Calculated properties

Calculations on hexagonal MnMgGe [P6̄2m, No. 189] with r²SCAN yield a ρ of 4.87 g/cm³, a decomposition energy ΔE_d (compound minus competing phases) of 64 meV atom⁻¹, a cohesive energy of 3.18 eV per atom and a DOS(E_F) of 0.41 per eV per atom.
With r2SCAN+rVV10, we obtain for tetragonal RbBrF₄ (rubidium tetrafluorobromate) [I4/mcm, No. 140] a ρ of 3.53 g/cm³, a decomposition energy ΔE_d (compound minus competing phases) of -61 meV atom⁻¹ and a cohesive energy of 2.75 eV per atom.
With r2SCAN+rVV10, we obtain for monoclinic V₂Nb₂O₇F₅ [Cm, No. 8] a ρ of 2.96 g/cm³, a decomposition energy ΔE_d (compound minus competing phases) of 126 meV atom⁻¹ and a cohesive energy of 5.84 eV per atom.
With r²SCAN, we obtain for tetragonal InAu₂Y₂ [P4/mbm, No. 127] a ρ of 9.74 g/cm³, a decomposition energy ΔE_d (compound minus competing phases) of -9 meV atom⁻¹, a cohesive energy of 4.41 eV per atom and a DOS(E_F) of 0.63 per eV per atom.
Calculations on tetragonal Mo₈SrKO₁₂ [P4/m, No. 83] with r²SCAN yield a ρ of 6.86 g/cm³, a cohesive energy of 5.72 eV per atom and a DOS(E_F) of 0.316 per eV per atom.
With r²SCAN, we obtain for rhombohedral NbAlMg₂O₆ [R3, No. 146] a ρ of 4.31 g/cm³ and a cohesive energy of 6.10 eV per atom.
Calculations on K3MnO4 [I-42m] with r2SCAN+U yield a ρ of 2.69 g/cm³. Experimentally, K3MnO4 (phase not stated) has a density of 2.78 g/cm³.
Calculations on orthorhombic CaFeO₃ (calcium ferrate(IV)) [Imma, No. 74] with r2SCAN+U yield a ρ of 4.46 g/cm³, a decomposition energy ΔE_d (compound minus competing phases) of -14 meV atom⁻¹ and a DOS(E_F) of 0.11 per eV per atom.
With GGA-PBE, we obtain for orthorhombic CsAu (cesium auride) [Cmcm, No. 63] a ρ of 6.50 g/cm³, a decomposition energy ΔE_d (compound minus competing phases) of -72 meV atom⁻¹ and a cohesive energy of 2.21 eV per atom. In the lab, CsAu (CsCl type, Pm-3m) shows a density of 7.065 g/cm³.
Calculations on rock-salt lutetium monosulfide [Fm3̄m, No. 225] with r²SCAN yield a ρ of 8.92 g/cm³, a decomposition energy ΔE_d (compound minus competing phases) of -102 meV atom⁻¹, a cohesive energy of 5.71 eV per atom and a DOS(E_F) of 0.41 per eV per atom.
Calculations on triclinic Au₂MgF₈ [P1̄, No. 2] with r²SCAN yield a ρ of 5.62 g/cm³, a decomposition energy ΔE_d (compound minus competing phases) of 20 meV atom⁻¹ and a cohesive energy of 3.31 eV per atom.
Calculations on tetragonal Mn₂Cu₂OSe₂ [I4/mmm, No. 139] with r²SCAN yield a ρ of 6.14 g/cm³ and a cohesive energy of 3.95 eV per atom.
Calculations on Pt(CN)2 [Cmmm] with r²SCAN yield a ρ of 4.57 g/cm³, a decomposition energy ΔE_d (compound minus competing phases) of 252 meV atom⁻¹ and a cohesive energy of 5.85 eV per atom.
With GGA-PBE, we obtain for triclinic SnInCsS₄ [P1̄, No. 2] a ρ of 3.86 g/cm³ and a cohesive energy of 3.38 eV per atom. When SnInCsS4 (α, orthorhombic) is measured, the density is 3.848 g/cm³ (calculated from X-ray cell).
With r²SCAN, we obtain for MnFe2As [Cmcm] a ρ of 7.12 g/cm³, a cohesive energy of 4.05 eV per atom and a DOS(E_F) of 0.323 per eV per atom.
Calculations on SrSmCoO4 [I4mm] with r²SCAN yield a ρ of 7.05 g/cm³ and a decomposition energy ΔE_d (compound minus competing phases) of -18 meV atom⁻¹.